DFT results

When RbBrCl2 (R-3m) (+2% biaxial strain in the (0001) plane) is calculated with evGW@r2SCAN, the computed band gap is 6.2 eV.
When AuLaOS (Cmme, orthorhombic) is calculated with DFT-r2SCAN, the computed band gap is 1.3 eV.
We ran MACE-MPA-0 (machine-learned potential) on Pb2LaTaO6 (R-3) and found that its energy of formation is -2.5 eV/atom.
When holes in GaZn2PN4 (I-4, tetragonal) is calculated with HSE06+SOC, the highest power factor over relaxation time (with a coefficient of at least 100 microvolt per K, 300 K) is 19 ×10¹⁰ W/(m K² s).
We ran r2SCAN+rVV10 on Ca4MgSe5 (R-3m) (at 300 K) and found that its frequency below which heat is carried (50%) is 85 cm-1 and its frequency below which heat is carried (90%) is 141 cm-1.
We ran DFT-r2SCAN on CrAlBiO6 (P4_2nm, tetragonal) and found that its Neel temperature is 25 K, its mean field temperature is 39 K, its Curie Weiss temperature is -77 K, its magnon bandwidth is 13 meV, its fastest magnon speed is 6.9 km/s and its slowest magnon speed is 3.6 km/s.
We ran the study of doping limits (r2SCAN+rVV10, against HSE06's band edges) on CdZn3Sn4N8 (P1) and found that its n-type doping limit below the conduction-band bottom is -1.42 eV and its p-type doping limit above the valence-band top is 1.46 eV.
When Pd2Ni2ZrHf2Sb4 (Pm, monoclinic) is calculated with DFT-r2SCAN, the elastic constant (C44) is 46.8 GPa, the elastic constant (C55) is 38.7 GPa, the elastic constant (C66) is 48.0 GPa, the elastic constant (C15) is 0.5 GPa, the elastic constant (C25) is -10.5 GPa and the elastic constant (C35) is 2.2 GPa.